DFT results

Na2CdGe2Se6 (Cc); LAK; volume of the conventional unit cell (Z = 4): 1264 Å³
monoclinic Cu₂WO₅ (C2/m, #12); PBEsol (remark: doubtful); unit cell volume (32 atoms): 429.6 Å³; volume per atom: 13.43 Å³